Simulation summary

With r2SCAN + spin-orbit coupling, we obtain for Cr2SrRb2O8 in R-3m, No. 166 a r2SCAN-calculated gap including spin-orbit effects of 3.21 eV.

Calculations on Cr2SrK2O8 in R-3m, No. 166 with r2SCAN + spin-orbit coupling yield a r2SCAN-calculated gap including spin-orbit effects of 3.14 eV.

Calculations on CdC4O4·2H2O in P2_1/c, No. 14 with r2SCAN + spin-orbit coupling yield a r2SCAN-calculated gap including spin-orbit effects of 3.13 eV.

With r2SCAN + spin-orbit coupling, we obtain for KSrAsO4·8H2O in I4_1md, No. 109 a r2SCAN-calculated gap including spin-orbit effects of 5.12 eV.

With r2SCAN + spin-orbit coupling, we obtain for AgLiSiF6 in P-31c, No. 163 a r2SCAN-calculated gap including spin-orbit effects of 3.69 eV.

Calculations on PbCaLi2Br6 in R3, No. 146 with r2SCAN + spin-orbit coupling yield a r2SCAN-calculated gap including spin-orbit effects of 3.32 eV.

Calculations on CsNaP3 in Fmmm with r2SCAN + spin-orbit coupling yield a r2SCAN-calculated gap including spin-orbit effects of 0.27 eV.

With r2SCAN + spin-orbit coupling, we obtain for C15H11Cl2N3O2S in P-1 a r2SCAN-calculated gap including spin-orbit effects of 2.90 eV.

With r2SCAN + spin-orbit coupling, we obtain for CsLaO2 in P63/mmc a r2SCAN-calculated gap including spin-orbit effects of 3.33 eV.

With r2SCAN + spin-orbit coupling, we obtain for C9H9NO2S in P-1, No. 2 a r2SCAN-calculated gap including spin-orbit effects of 4.49 eV.

Calculations on C18H18O2 in P-1, No. 2 with r2SCAN + spin-orbit coupling yield a r2SCAN-calculated gap including spin-orbit effects of 3.21 eV.

Calculations on NpAlBaO6 in P312, No. 149 with r2SCAN + spin-orbit coupling yield a r2SCAN-calculated gap including spin-orbit effects of 0.95 eV.